DFT results

Pu2LiCs3Cl9 (space group #164) | r2SCAN+U | unit cell volume (Z = 1): 479.8 Å³ | volume per atom: 31.99 Å³
Sc3AsTe (space group #11) | r2SCAN | volume of the unit cell: 227.1 Å³ | number of atoms in the cell: 10
rock-salt GaTe (space group Fm-3m) | PBEsol | unit cell volume: 195.6 Å³ | number of formula units Z: 4
Ga4AsTe3 (space group #65) | PBEsol | unit cell volume (Z = 2): 365.4 Å³
C8H16B2CaN4 (space group #68) | r2SCAN+rVV10 | cell volume: 1244 Å³ | number of atoms in the cell: 124
B2 MoW (space group #221) | PBE | unit cell volume: 31.97 Å³ | number of formula units Z: 1 | volume per atom: 15.98 Å³
In2FeMn (space group #225) | r2SCAN | unit cell volume: 275.5 Å³ | number of atoms in the cell: 16
Al3B3N4As2 (space group #156) | HSE06 | volume of the unit cell (Z = 1): 130.4 Å³
YRb3P2 (space group #72) | r2SCAN | unit cell volume (Z = 4): 907.0 Å³
Co9WTa2 (space group #160) | MACE-MPA-0 (machine-learned potential) | unit cell volume (hexagonal axes, Z = 3): 431.8 Å³
NpI3 (neptunium(III) iodide) (space group #63) | r2SCAN+rVV10 | unit cell volume (16 atoms): 604.3 Å³
ordered ZnS0.5Se0.5 (space group #36) | PBEsol | unit cell volume (16 atoms): 332.4 Å³ | volume per atom: 20.78 Å³
InCa2 (space group #63) | MACE-MPA-0 (machine-learned potential) (remark: doubtful: it relaxed to a cell whose proportions differ from the given one's by over 8%) | unit cell volume (12 atoms): 388.4 Å³
MgCaPH (space group #166) | HSE06 | unit cell volume (hexagonal axes): 445.1 Å³ | number of formula units Z: 6 | volume per atom: 18.54 Å³
CdTe (space group Pnnm) | r2SCAN+rVV10 | unit cell volume (8 atoms): 271.7 Å³ | volume per atom: 33.96 Å³
RhCrHf2 (space group #123) | MACE-MPA-0 (machine-learned potential) | unit cell volume (4 atoms): 67.92 Å³
GaZn2AgO4 (space group #5) | r2SCAN | unit cell volume (Z = 2): 203.0 Å³
face-centered cubic elemental ruthenium | SCAN | conventional cell volume (4 atoms): 52.63 Å³
Hf3MoN4 (space group P-6m2) | r2SCAN | volume of the unit cell (8 atoms): 89.55 Å³ | volume per atom: 11.19 Å³
Cd2Nb3 (space group #69) | PET-MAD-S 1.6 (machine-learned potential) | cell volume: 385.7 Å³ | number of atoms in the cell: 20 | volume per atom: 19.28 Å³
Zn3Ni2Ge (space group #227) | r2SCAN+rVV10 | cell volume: 1230 Å³ | number of atoms in the cell: 96
AuBr (aurous bromide) (space group #138) | PBE+D3(BJ) | conventional cell volume: 218.3 Å³ | number of atoms in the cell: 8 | volume per atom: 27.29 Å³
Cu3Te2 (space group P-3m1) | PBEsol | unit-cell volume (5 atoms): 93.92 Å³
Pd2MgLi2 (space group #139) | r2SCAN | cell volume (10 atoms): 147.4 Å³
NiScAs (space group #62) | r2SCANh | conventional cell volume (Z = 4): 180.7 Å³
GaSi2P (space group #160) | r2SCAN | unit cell volume (hexagonal axes): 485.5 Å³ | number of atoms in the cell: 24
CaBaF4 (space group #141) | r2SCANh | unit cell volume: 393.8 Å³ | number of formula units Z: 4
WNbGe2Si2 (space group #12) | r2SCAN+D3(BJ)+SOC | unit cell volume (12 atoms): 175.0 Å³
C30H24CdN4O8 (space group #2) | r2SCAN+rVV10 | volume of the conventional unit cell (Z = 1): 655.3 Å³ | volume per atom: 9.780 Å³
Ag2Ca3Ba2 (space group #12) | PET-MAD-S 1.6 (machine-learned potential) (remark: doubtful: it relaxed to a cell whose proportions differ from the given one's by over 8%) | unit cell volume (Z = 2): 529.3 Å³
GaPt2Mg4Ge (space group #187) | PBEsol | volume of the conventional unit cell: 140.3 Å³ | number of formula units Z: 1
AlIn3P3As (space group #25) | HSE06 | unit cell volume (8 atoms): 199.4 Å³